Computed values

With HSE06 hybrid DFT, we obtain for tetragonal Pr<sub>2</sub>Fe<sub>2</sub>O<sub>3</sub>Se<sub>2</sub> [I4/mmm] (remark: 4f levels left out) a calculated least direct gap of 3.01 eV.
Calculations on monoclinic CaLa<sub>2</sub>MoO<sub>6</sub> [P2<sub>1</sub>/c] with r2SCAN meta-GGA yield a bulk modulus of 148 GPa.
With r2SCAN meta-GGA, we obtain for trigonal YMgAlGe<sub>2</sub> [P3m1] a plasma frequency of 1.70 eV, a rms Fermi velocity of 4.12 ×10⁵ m/s, a resistivity times mean free path of 79.4 ×10⁻¹⁶ Ω m², a lowest plasma frequency of 1.39 eV, a highest plasma frequency of 1.83 eV and a resistivity times mean free path along best axis of 64.6 ×10⁻¹⁶ Ω m².
Calculations on tetragonal Rb<sub>2</sub>Sc<sub>2</sub>As<sub>2</sub>O [I4/mmm] with r2SCAN+rVV10 yield an electron density of states mass of 0.95 m_e, an effective density of conduction states at 300 K of 2.3e+19 per cm³, a distance to the next conduction band of 1.13 eV, a hole mass of 1.3 m_e, a hole density of states mass of 5.2 m_e and an effective density of valence states at 300 K of 3e+20 per cm³.
Calculations on Mn2CoSn [F-43m] (+2% biaxial strain in the (111) plane, other dimensions held) with MACE-MPA-0 (machine-learned potential) yield a lowest optical phonon at the zone centre (negative if imaginary) of 134.4 cm⁻¹.
With Boltzmann equation in r2SCAN, we obtain for triclinic Ag<sub>2</sub>InGaTe<sub>2</sub>Se<sub>2</sub> [P1] a share of the lattice thermal conductivity that is tunnelling between modes at 300 K by the Boltzmann equation in r2SCAN of 8.90 %, a ratio of the best direction's lattice thermal conductivity to the worst's at 300 K by the Boltzmann equation in r2SCAN of 1.18, a lattice thermal conductivity in its worst direction at 300 K by the Boltzmann equation in r2SCAN of 0.94 W/(m K), a mean width of the phonons, as a share of their frequency, at 300 K by the Boltzmann equation in r2SCAN of 4.74 % and a mean lattice thermal conductivity at 300 K by the Boltzmann equation in r2SCAN of 1.01 W/(m K).
Calculations on WO2(SeO3) [Cc] with r2SCAN meta-GGA yield an electron mass (along c) of 1.1 m_e and an electron mass (along b) of 9.6 m_e.
Calculations on tetragonal Pt<sub>15</sub>AlSn<sub>4</sub> [P4/mmm] with r2SCAN meta-GGA yield a states at the Fermi level per eV per atom of its element (Pt 5d) of 0.40, a states at the Fermi level per eV per atom of its element (Al 3p) of 0.020, a states at the Fermi level per eV per atom of its element (Sn 5s) of 0.00 and a states at the Fermi level per eV per atom of its element (Sn 5p) of 0.043.
With r2SCAN meta-GGA, we obtain for hexagonal Ba<sub>2</sub>AuGe<sub>3</sub> [P-6m2] a reflectance (450 nm) of 37 %, a reflectance (550 nm) of 50 %, a reflectance (633 nm) of 53 % and a reflectance (650 nm) of 52 %.
With r2SCAN meta-GGA, we obtain for PbY2O5 [Pnma] a density of 6.80 g/cm³, an energy above competing phases of 60 meV/atom and a cohesive energy of 5.90 eV/atom.
Calculations on Si replacing N in monoclinic lithium nitridoborate [P2<sub>1</sub>/c] (site 4e at 0.49 0.2 0.13) with r2SCAN with HSE06 band edges (remark: further charges may be stable) yield a unpaired electrons (charge +3) of 0.00, a unpaired electrons (charge +1) of 0.00, a unpaired electrons (charge 0) of 1 and a unpaired electrons (charge -1) of 0.00.
With r2SCAN+U+rVV10, we obtain for monoclinic NiGa<sub>2</sub>Cl<sub>8</sub> [C2/c] a band centre from the valence band top (filled shells, Cl 3p) of -1.64 eV.
Calculations on hexagonal MnCoSi [P6<sub>3</sub>/mmc] with HSEsol yield a calculated band gap of 0.0 eV.
With r2SCAN+U, we obtain for Ca2MnWO6 [P21/c] a net magnetic moment of 0.0 μB per atom.
Calculations on tetragonal ZnMn<sub>2</sub>WN<sub>4</sub> [I-42m] (temperature: 300) with Boltzmann equation in the hybrid HSE06 (remark: without scattering by spins) yield a mean lattice thermal conductivity in HSE06 at 300 K of 30.4 W/(m K), a lattice thermal conductivity in its worst direction at 300 K by the Boltzmann equation in HSE06 of 26.42 W/(m K) and a ratio of the best direction's lattice thermal conductivity to the worst's at 300 K by the Boltzmann equation in HSE06 of 1.23.
With r2SCAN+rVV10, we obtain for a-Sb<sub>19</sub>Te<sub>47</sub>S<sub>34</sub> (remark: a learned potential made the glass; this method failed its lab check; its conductivities tend to be low) a Allen-Feldman thermal conductivity (600 K) of 0.152 W/(m K).
Experimentally, WSi2 (I4/mmm) has a formation enthalpy of -93.5 kJ/mol (298 K). Calculations on tetragonal tungsten disilicide [I4/mmm] with AM05 yield a formation energy of -0.5 eV per atom.
With r2SCAN meta-GGA, we obtain for monoclinic BaBOF<sub>3</sub> [P2<sub>1</sub>/c] a nearest neighbours (B–O) of 1.42 Å, a nearest neighbours (B–F) of 1.44 Å and a nearest neighbours (Ba–F) of 2.66 Å.
Calculations on Ga replacing In (site 4 of 4) in trigonal In<sub>4</sub>Au<sub>3</sub>SnBi [P3m1] (1 in 16) with r2SCAN+SOC yield a density of states within about 0.4 eV of the Fermi level of 0.338 states/eV per atom.
Calculations on tetragonal RhSnSbO<sub>6</sub> [P4<sub>2</sub>nm] with r2SCAN meta-GGA yield a quadrupole coupling size (Sb) of 65.8 MHz and a highest NQR line (Sb) of 18.3 MHz.
With r2SCAN+rVV10, we obtain for the TiC (100)/ZnGa<sub>2</sub>O<sub>4</sub> (100) interface a shortest distance across of 2.02 Å and an interface dipole of -0.80 eV.
Calculations on cubic Zr<sub>2</sub>MnRu [Fm-3m] with r2SCAN meta-GGA yield a reflectance (450 nm) of 47 %, a reflectance (550 nm) of 51 %, a reflectance (633 nm) of 53 % and a reflectance (650 nm) of 53 %.
Calculations on interstitial Se in Cu3POSe3 [Cm] (in the growth that favours it most) with r2SCAN with HSE06 band edges yield a formation energy with Fermi level at valence band top (charge -2) of 3.91 eV.
With r2SCAN meta-GGA, we obtain for Fe5Al2Si [I4/mmm] a formation energy of -0.2 eV per atom.
With r2SCAN meta-GGA, we obtain for orthorhombic lanthanum orthophosphate [Cmcm] (at 300 K) a lattice thermal conductivity within one 100 nm grain (a) of 5.2 W/(m K), a lattice thermal conductivity within one 100 nm grain (b) of 5.9 W/(m K) and a lattice thermal conductivity within one 100 nm grain (c) of 5.2 W/(m K).
Calculations on rhombohedral KNaF<sub>2</sub> [R-3m] with r2SCAN meta-GGA yield a volume of 23 Å³ per atom.
Calculations on monoclinic MgPt<sub>3</sub>Si [Cm] with r2SCAN meta-GGA yield a colour CIELAB (L*) of 80, a colour CIELAB (a*) of 0.00, a colour CIELAB (b*) of 3 and a colour CIELAB (C*) of 3.
With r2SCAN meta-GGA, we obtain for monoclinic Sc<sub>2</sub>GaSn [P2<sub>1</sub>/m] a reflectance (450 nm) of 42 %, a reflectance (550 nm) of 45 %, a reflectance (633 nm) of 47 % and a reflectance (650 nm) of 47 %.
Calculations on Rb2SnTe3 [P-1] with r2SCAN+rVV10 yield a volume of 42 Å³ per atom.
With HSE06 hybrid DFT, we obtain for tetragonal TiRuAl<sub>5</sub> [P4/mmm] a density of states within about 0.2 eV of the Fermi level of 0.277 states/eV per atom.
Calculations on Rh2Pt6Zn [C2/m] with r2SCAN meta-GGA yield a site moments (Rh) of 0.69 μB.
With r2SCAN meta-GGA, we obtain for monoclinic La<sub>3</sub>Au<sub>7</sub>Si<sub>4</sub> [C2/m] a resistivity times mean free path along worst axis of 36.4 ×10⁻¹⁶ Ω m².